Computed values

SrLaMgTaO6 [Pc], O vacancy, site 2a at 0.0 0.48 0.79 by r2SCAN with HSE06 band edges => emission FWHM at 300 K for hole capture in charge state +1 0.62 eV
Au2(SeO3)2(SeO4) [Cmc21, no. 36], S_O center, 8b (0.08, 0.04, 0.18) by r2SCAN+rVV10 with HSE06 band edges => FWHM at 300 K of the luminescence from electron capture by a centre of charge +1 0.39 eV
NiAs-type BaO [P63/mmc], Ce on Ba's site by r2SCAN with HSE06 band edges (remark: further charges may be stable) => emission FWHM at 300 K for hole capture in charge state +1 0.58 eV
P4ON6 [Pnnm, no. 58], Cl_O center by r2SCAN with HSE06 band edges => FWHM at 300 K of the luminescence from electron capture by a centre of charge 0 0.85 eV
ZnAl10O16 [R3m, no. 160], Zn_Al center, Wyckoff position 3a (0, 0, 0.62) by r2SCAN with HSE06 band edges (remark: further charges may be stable) => FWHM at 300 K of the luminescence from electron capture by a centre of charge 0 0.80 eV
tetragonal BiOCl [P4/nmm, no. 129], Sn_Bi center by r2SCAN+rVV10 with HSE06 band edges (remark: further charges may be stable) => emission FWHM at 300 K for hole capture in charge state -1 0.55 eV
LiTa3O8 [C2/c, no. 15], Vac_O center, frac. coords [0.15, 0.05, 0.06], Wyckoff symbol 8f by DD-RSH-CAM (remark: further charges may be stable) => emission FWHM at 300 K for hole capture in charge state +1 0.80 eV
Mg2HgCdSe4 [I-42m, no. 121], Cr_Mg center by r2SCAN+rVV10 with HSE06 band edges => FWHM at 300 K of the luminescence from electron capture by a centre of charge +1 0.34 eV
SiP2O7 [P63/m, no. 176], Nb_Si center by r2SCAN with HSE06 band edges (remark: further charges may be stable) => FWHM at 300 K of the luminescence from electron capture by a centre of charge +1 0.82 eV
monoclinic AlNbO4, vanadium atom occupying a Nb lattice site by r2SCAN with HSE06 band edges (remark: Its formation energy is below zero at every Fermi level, so either the crystal takes up this defect in bulk, or a competing phase that would limit it isn't listed) => emission FWHM at 300 K for hole capture in charge state -1 0.69 eV
orthorhombic LaScO3, Sc_La center by r2SCAN with HSE06 band edges => FWHM at 300 K of the luminescence from electron capture by a centre of charge +1 0.67 eV
AgBi3O2(PO4)2 [P1], Bi on Ag's site by r2SCAN with HSE06 band edges (remark: further charges may be stable) => emission FWHM at 300 K for hole capture in charge state +1 0.67 eV